According to DFT-r2SCAN, Ti2VIr (P4/mmm) has a L* (CIELAB colour) of 78, a redness (a*) of 2, a b* of 5 and a chroma in the CIE L*a*b* colour space of 5.
According to DFT-r2SCAN, Ga7Ag (Fm-3m) has a L* (CIELAB colour) of 97, a redness (a*) of 0.00, a b* of 0.00 and a chroma in the CIE L*a*b* colour space of 0.00.
According to DFT-r2SCAN, HfRhPdAl (F-43m) has a L* (CIELAB colour) of 66, a redness (a*) of 4, a b* of -1 and a chroma in the CIE L*a*b* colour space of 4.
At the DFT-r2SCAN level, Au6Ba2Ge (P-3m1) shows a L* (CIELAB colour) of 82, a redness (a*) of -4, a b* of 8 and a chroma in the CIE L*a*b* colour space of 9.
At the DFT-r2SCAN level, Al4AuSc5 (P4/mmm) shows a L* (CIELAB colour) of 80, a redness (a*) of 0.00, a b* of 3 and a chroma in the CIE L*a*b* colour space of 3.
According to DFT-r2SCAN, RhAu2Zn5 (I4/mmm) has a L* (CIELAB colour) of 80, a redness (a*) of 3, a b* of 8 and a chroma in the CIE L*a*b* colour space of 8.
According to DFT-r2SCAN, IrMgB (P-6m2) has a L* (CIELAB colour) of 72, a redness (a*) of 11, a b* of -8 and a chroma in the CIE L*a*b* colour space of 14.
At the DFT-r2SCAN level, Au2SrGe2 (P4/nmm) shows a L* (CIELAB colour) of 76, a redness (a*) of 3, a b* of 4 and a chroma in the CIE L*a*b* colour space of 5.
According to DFT-r2SCAN, Ni12Sn3Sb (P4/mmm) has a L* (CIELAB colour) of 83, a redness (a*) of 0.00, a b* of 13 and a chroma in the CIE L*a*b* colour space of 13.
At the DFT-r2SCAN level, Pt6UY (P4/mmm) shows a L* (CIELAB colour) of 80, a redness (a*) of -3, a b* of -4 and a chroma in the CIE L*a*b* colour space of 5.
According to DFT-r2SCAN, Ru2Sc3Ge (P4/mmm) has a L* (CIELAB colour) of 76, a redness (a*) of 3, a b* of 4 and a chroma in the CIE L*a*b* colour space of 5.
According to DFT-r2SCAN, CuLuSi (P6_3/mmc) has a L* (CIELAB colour) of 80, a redness (a*) of 1, a b* of 22 and a chroma in the CIE L*a*b* colour space of 22.
According to DFT-r2SCAN, LuK3B24 (Amm2) has a L* (CIELAB colour) of 52, a redness (a*) of -3, a b* of -8 and a chroma in the CIE L*a*b* colour space of 8.
According to DFT-r2SCAN, AgPdHf (C2/m) has a L* (CIELAB colour) of 72, a redness (a*) of -2, a b* of -2 and a chroma in the CIE L*a*b* colour space of 3.
At the r2SCAN+rVV10 level, Ag6TeS2 (C2/m) shows a L* (CIELAB colour) of 64, a redness (a*) of 1, a b* of 4 and a chroma in the CIE L*a*b* colour space of 4.
According to DFT-r2SCAN, Sn2In5 (C2/m) has a L* (CIELAB colour) of 94, a redness (a*) of -1, a b* of -1 and a chroma in the CIE L*a*b* colour space of 1.